DFT results

crystal & space group & case & method & remark & result & experiment \\
\hline
zinc selenide (110) (F-43m)/AlInP₂(100) (P-4m2) [zincblende (110)] stack & - & - & r2SCAN+rVV10 & - & work of interfacial separation 1.65 J m-2; shortest interatomic distance across the interface 2.32 Å; interface dipole -0.147 eV & - \\
SnYCa₂N & P4/mmm & - & r²SCAN & - & real part of the dielectric constant at a wavelength of 633 nm 9.5; imaginary permittivity ε″ at 633 nm 9.4 & - \\
Ru2Ir9Co & P4/mmm & - & PBEsol+DMFT & - & largest local d moment surviving at long times in the paramagnet 0.355 μB; largest instantaneous d-shell moment m_inst 1.561 μB; quasiparticle mass renormalisation 1.133 & - \\
TaV3O10 & P4/n & - & HSE & - & calculated minimum direct energy gap 2.52 eV & - \\
Sn₄Cu₄Ce₃ & Immm & - & r²SCAN & - & Ce 5d partial density of states at the Fermi level per eV per Ce atom 0.35; Ce 4f partial density of states at the Fermi level per eV per Ce atom 0.59; Cu 3d partial density of states at the Fermi level per eV per Cu atom 0.067; Sn 5s partial density of states at the Fermi level per eV per Sn atom 0.010; Sn 5p partial density of states at the Fermi level per eV per Sn atom 0.19 & - \\
SnGaCuNiLa & P4/nmm & - & r²SCAN & - & La 5d orbital occupancy per atom 2.2; barycentre of the filled part of the La 5d band referenced to the Fermi energy -2.42 eV; La 4f orbital occupancy per atom 0.2; barycentre of the filled part of the La 4f band referenced to the Fermi energy -1.68 eV; Ni 3d orbital occupancy per atom 8.9; barycentre of the filled part of the Ni 3d band referenced to the Fermi energy -1.86 eV & - \\
InTlF₂ & P4mm & - & r2SCAN+rVV10 & - & Tl 6s orbital occupancy per atom 1.7; centre of gravity of the occupied Tl 6s states with respect to the top of the valence band -4.92 eV; Tl 6p orbital occupancy per atom 0.8; centre of gravity of the occupied Tl 6p states with respect to the top of the valence band -3.92 eV; In 5s orbital occupancy per atom 1.3; centre of gravity of the occupied In 5s states with respect to the top of the valence band -3.31 eV & - \\
MgAuO2 & C2/m & - & MACE-MPA-0 (machine-learned potential) & without LO-TO splitting & ω_max(Γ) 576 cm-1 & - \\
O₆₆.₆₇Hf₁₆.₆₇Si₁₆.₆₇ glass & - & carbon replacing oxygen (C_O) & HSE & this method missed its lab check; a learned potential made the glass & spread (1σ) across sites of the vertical defect level above Ev for charge +2 to +1 0.30 eV; spread (1σ) across sites of the vertical defect level above Ev for charge +1 to +2 0.50 eV; spread (1σ) across sites of the vertical defect level above Ev for charge +1 to 0 0.42 eV; spread (1σ) across sites of the vertical defect level above Ev for charge 0 to +1 0.54 eV; spread (1σ) across sites of the vertical defect level above Ev for charge -1 to 0 0.49 eV; spread (1σ) across sites of the vertical defect level above Ev for charge -1 to -2 0.49 eV & - \\
Cu₃NiO₉P₂ & P2₁/c & neutral missing phosphorus atom (v_P), lattice site 4e, (x, y, z) = (0.03, 0.16, 0.86), at the P-rich chemical potential & r2SCAN+U & - & unrelaxed defect formation energy 15.30 eV; change in total magnetic moment 1 μB & - \\
AgCoTe4 & C2/m & - & r2SCAN+rVV10 & - & reflectance at 450 nm 55 %; reflectance at 550 nm 61 %; reflectance at 633 nm 59 %; reflectance at 650 nm 59 % & - \\
YbSi3 & I4/mmm & (310) surface & r²SCAN & - & γ_surf 1.1 J m-2 & - \\
Mn₂Au₇ & P-31m & - & PBEsol+DMFT & not the ground state & largest local d moment surviving at long times in the paramagnet 3.926 μB; largest instantaneous d-shell moment m_inst 4.003 μB & - \\
BaP₄Te₂ & Pnma & temperature: 600 K & r2SCAN+rVV10 & - & median velocity of phonons carrying heat along the best-conducting direction 2.2 km s⁻¹; median lifetime of heat-carrying phonons along the direction of highest thermal conductivity 2.8 ps & - \\
tungstenite (tungsten disulphide) & P6₃/mmc & nickel replacing tungsten (Ni_W) & r2SCAN+rVV10 with HSE06 band edges & - & ZPL of the conduction-band-to-defect transition (initial charge state 0) 0.96 eV; relaxation energy for electron capture in charge state 0 0.05 eV; PL peak position for radiative electron capture by the 0 charge state 0.91 eV; PL band width W(300 K) for electron capture by the 0 state 0.12 eV & - \\
TiSHBr & R3m & on the lattice of TiSHCl & rVV10 & - & onset of the high-absorption region (α ≥ 10/μm) 1.446 eV; optical reflectivity at a wavelength of 589 nm 33.89 %; RI at 589 nm 3.724; optical constant k at λ = 589 nm 0.464; RI at 193 nm 1.208; optical constant k at λ = 193 nm 1.711 & - \\
Pd₁₁Hf₉ & I4/m & - & GGA-PBEsol & - & mean atomic volume 18 A^3/atom & - \\
In₂AuPd₅ & Pbam & - & r²SCAN & - & CIELAB lightness 85; a* coordinate in CIELAB color space 0.00; yellowness (b*) 7; CIELAB chroma 7 & - \\
BaTiO3 & Amm2 & - & r²SCAN & - & me* 0.79 m0 & BaTiO3 (P4mm): electron mass = 6.5 m_e (n-type) \\
ordered MgSe₀.₅S₀.₅ (11-20) & R3m & - & r²SCAN & - & γ_surf 0.6 J m-2 & - \\
CaCuP4O12 & C2/c & - & HSE & - & calculated minimum direct energy gap 4.15 eV & - \\
NbNaS₂ & P-6m2 & - & HSE & - & ΔEf -1.4 eV/atom & - \\
ordered Zr₀.₅Ti₀.₅Co₂ & F-43m & - & r²SCAN & - & magnetization 0.60 T; DOS spin polarization at EF 8 % & - \\
ordered Mg₁.₅Hg₁.₅Pd & P-62m & - & r²SCAN & - & magnitude of the Pd quadrupole coupling constant 17.6 MHz; frequency of the uppermost Pd NQR line 5.28 MHz & - \\